DFT results

| Compound | Space group | Case | Theory | Remark | Result | expt. |
|---|---|---|---|---|---|---|
| ScAs | P63/mmc | - | DFT-r2SCAN | - | states at the Fermi level per eV per atom of its element (Sc 3d) 0.18; states at the Fermi level per eV per atom of its element (As 4s) 0.00; states at the Fermi level per eV per atom of its element (As 4p) 0.048 | - |
| YWB4 | P6/mmm | - | DFT-HSE06 | - | density of states within about 0.2 eV of the Fermi level 0.210 states/eV per atom | - |
| post-perovskite CaPtO3 | - | - | DFT-r2SCAN | - | strongest infrared line 502 cm-1; strongest infrared line's intensity 1293 km/mol; total infrared intensity 3166 km/mol; highest polar longitudinal frequency 694 cm-1 | - |
| Sc4Hf3O12 | P-1 | (111) surface | DFT-r2SCAN | - | surface energy 1.0 J/m² | - |
| HfO2 | Pca21 | hafnium vacancy | DFT-HSE06 | v_Hf(-4) may not be converged; v_Hf can rearrange into a lower defect | metastable transition level above valence band (-3/-4) 1.85 eV; metastable transition level below conduction band (-3/-4) 4.23 eV | - |
| Cr4GeC2As | P-6m2 | - | DFT-r2SCAN | - | density 6.60 g/cm³ | - |
| RbFeO2 | P42/ncm | - | r²SCAN+U | - | energy of formation -1.7 eV per atom | - |
| orthorhombic V2O5 | Pmmn | - | HSE06+BSE | - | binding energy of the lowest direct exciton 1.208 eV; energy of the lowest bright exciton 2.990 eV | - |
| MgLu2RhO6 | R-3 | - | SevenNet-l3i5 (machine-learned potential) | - | shear modulus (Hill average) 53.83 GPa; Young's modulus (Hill average) 139.9 GPa; elastic constant C11 235.2 GPa; elastic constant C12 112.5 GPa; elastic constant C13 63.03 GPa; elastic constant C33 146.3 GPa | - |
| Ag2MnSnTe4 | I-42m | temp. 300 K | r²SCAN+rVV10 | - | cubic forces at classical thermal displacements percent of harmonic 24; four phonon percent of heat carrying phonons scattering 33; tunnelling percent of conductivity 10 | - |
| TmFe5B2 | Immm | - | DFT-r2SCAN | - | density 8.46 g/cm³; energy above competing phases 24 meV/atom; states at Fermi level 0.36 per eV per atom | - |
| CsMgCl3·6H2O | C2/c | - | DFT-r2SCAN | - | electron mass (along b) 0.48 m_e; electron mass (across that direction) 0.49 m_e | - |
| Pb8S7Se | Cmmm | tin substitutional on lead (site 4 of 4), 12.5% Sn doping | r²SCAN+rVV10 | - | theoretical widest gap near the Fermi level 0.273 eV; theoretical gap between filled and empty levels 0.273 eV | - |
| Y2Ir5GeB2 | P4/mbm | - | DFT-r2SCAN | - | absorption of a small sphere in water (400 to 700 nm) 12 μm²/μm³; absorption of a small sphere in water (700 to 1350 nm) 5.0 μm²/μm³ | - |
| C9H16N2O4S | P21 | - | r²SCAN+rVV10 | - | field gradient Vzz (S) -3.63 ×10²¹ V/m²; field gradient's asymmetry (S) 0.26; quadrupole coupling size (S) 6.08 MHz; highest NQR line (S) 3.08 MHz | - |
| SmAu2Si2 | I4/mmm | - | DFT-r2SCAN | - | field gradient's asymmetry (Si) 0.00 | - |
| Zn3InAlTe6 | R3 | - | r²SCANh | - | theoretical band gap 2.1 eV | - |
| Eu2SiO4 | P21/c | - | DFT-r2SCAN | - | magnetisation 1.68 T | Eu2SiO4 (orthorhombic, Pnma): saturation moment per atom = 1.86 μB (single crystal, 0 K) |
| FeAlF5 | Immm | (011) slab, F termination above AlF, from the bulk band edges | DFT-HSE06 | - | surface ionization energy 10.1 eV | - |
| Ru2HfSi | Fm-3m | temp. 600 K | DFT-r2SCAN | - | frequency below which heat is carried (50%) 103 cm-1; frequency below which heat is carried (90%) 215 cm-1 | - |
| Ta2Fe3Ir | P63/mmc | - | DFT-r2SCAN | - | mean Bader charge (Ta) 1.04 e; mean Bader charge (Fe) -0.10 e; mean Bader charge (Ir) -1.78 e | - |
| MnSiS4 | C2/m | - | r²SCAN+rVV10 and HSE06 | - | strongest infrared line 318 cm-1; strongest infrared line's intensity 1404 km/mol; total infrared intensity 3707 km/mol; highest polar longitudinal frequency 491 cm-1 | - |
| Cd2Zn4S2TeSe3 | Cm | - | DFT-HSE06 | - | shortest distance from Se to its first shell of neighbours 2.456 Å; longest distance from Se to its first shell of neighbours 2.685 Å | - |
| Y5Zn2Al | I4/mcm | - | DFT-r2SCAN | - | shear modulus 23.2 GPa; Young's modulus 61.0 GPa; Poisson ratio 0.32; density 4.81 g/cm³; hydrostatic bulk modulus 54.9 GPa; universal anisotropy index 0.64 | - |
| Ru3CuAl2 | P4/mmm | - | MACE-MPA-0 (machine-learned potential) | - | bulk modulus 207 GPa | - |
| PtRu2(NH3)10Cl10 | C2/m | - | r²SCAN+rVV10 | - | magnetisation 0.041 T | - |
| TaB2F8 | C2/m | - | rVV10 | without LO-TO splitting | top optical phonon 1213 cm⁻¹ | - |
| MgZrIrCo | F-43m | ε_biax = -1.5% in the (110) plane | DFT-r2SCAN | without LO-TO splitting | top optical phonon 329 cm⁻¹ | - |
| LaMg5Sb4 | P-3m1 | - | r²SCAN+rVV10 | - | elastic constant (C11) 75.9 GPa; elastic constant (C12) 44.1 GPa; elastic constant (C13) 31.2 GPa; elastic constant (C33) 82.6 GPa; elastic constant (C44) 23.1 GPa; elastic constant (C14) 0.2 GPa | - |
| CdSb-type ZnSb | - | - | r²SCAN+rVV10 | - | energy above hull 0.0 meV/atom; cohesive energy 2.29 eV/atom; density 6.17 g/cm³; formation energy with spin-orbit coupling -0.050 eV/atom | density = 6.383 g/cm³, formation enthalpy = -4.552 kcal/mol (298 K) |
| Sr2Au6SnSi | Pmmn | - | DFT-r2SCAN | - | field gradient Vzz (Si) -1.06 ×10²¹ V/m² | - |
| CrAs4 | C2/c | - | DFT-r2SCAN | - | largest spin moment within a sphere 2.58 μB | - |